Calculations on the junction between Al0.3125Ga0.6875P0.6875Sb0.3125 and Ge on Ge(110) with HSE06+SOC (remark: this method failed a lab check: barrier for electrons) yield an Ec(Ge) - Ec(Al0.3125Ga0.6875P0.6875Sb0.3125) of -0.231 eV. Calculations on Pd3Sn(111) on a ScPt3(111) substrate with r2SCAN+rVV10 yield an ideal work of separation of 3.68 J m-2, a shortest nearest-neighbor distance across the interface of 2.82 Å and a ΔΦ (Pd3Sn relative to ScPt3) of -0.18 eV.